Rb3RhF7 (Cm) by DFT (r2SCAN) → nearest-neighbour Rh–F distance 1.90 Å, nearest-neighbour Rb–F distance 2.71 Å
Ta3W3B4 (Amm2) by DFT (r2SCAN) → elastic modulus c11 543 GPa, elastic modulus c12 192 GPa, elastic modulus c13 197 GPa, elastic modulus c22 580 GPa, elastic modulus c23 190 GPa, elastic modulus c33 571 GPa
In4SeS (R-3m), 2 + 2 superlattice by DFT (r2SCAN) → ρ_calc 5.975 g/cc, mean distance to the closest neighbouring atom 2.875 Å, unit-cell parameter a 4.019 Å, unit-cell parameter c 67.97 Å, average bond length from S to its 6 closest atoms 2.863 Å, average bond length from Se to its 6 closest atoms 2.933 Å
YOI (P4/nmm) by r2SCAN+rVV10 → electron effective mass in the ab plane 2.4 mₑ, electron effective mass along c 1.1 mₑ
NaTi2(AsO4)3 (R-3c) by DFT (r2SCAN) → valence-band hole effective mass within the ab plane 1.6 mₑ, effective mass of holes in the c direction 6.3 mₑ
Sr2BiSbO6 (R-3) by DFT (r2SCAN) → ΔHf -2.2 eV atom⁻¹
ScTiAg (P4/nmm) by DFT-PBEsol → elastic stiffness coefficient c33 135.2 GPa, elastic stiffness coefficient c44 57.69 GPa, Drude ħω_p (rms average over x, y and z) 3.648 eV, basal-plane Drude plasma energy ħω_p 4.014 eV, c-axis unscreened plasma energy 2.775 eV, direction-averaged ρλ 12.40 10⁻¹⁶ Ω m²
Ti2S3 (Cc) by DFT (r2SCAN) → ρλ along the worst axis 162 ×10⁻¹⁶ Ω m²
ErSeI (Pmmn) by r2SCAN+rVV10 → average electron effective mass 0.74 mₑ
tetragonal spinel CuCr2O4 by r2SCAN+U → average Bader charge of Cu 1.16 e, average Bader charge of Cr 1.86 e, average Bader charge of O -1.22 e
AgC3N2H6S (P-1), hole transport by r2SCAN + spin-orbit coupling → thermoelectric power at 600 K and a carrier density of 1e+18 cm⁻³ 771 μV/K, thermoelectric power at 600 K and a carrier density of 1e+19 cm⁻³ 572 μV/K, thermoelectric power at 600 K and a carrier density of 1e+20 cm⁻³ 374 μV/K, thermoelectric power at 600 K and a carrier density of 1e+21 cm⁻³ 179 μV/K
SrCaAgSi3 (Fmmm) by DFT (r2SCAN) → bulk modulus B 65 GPa